DFT results

W16Zr8O63Te (space group R3, rhombohedral) was studied in r²SCAN, where its volume of the unit cell (hexagonal axes) equals 4697 Å³ and its number of formula units Z equals 3.

the aluminum gallium nitride AlGaN2 (space group P-6m2, hexagonal) was studied in PBE+D3(BJ), where its volume of the unit cell equals 60.40 Å³, its number of formula units Z equals 1 and its volume per atom equals 15.10 Å³.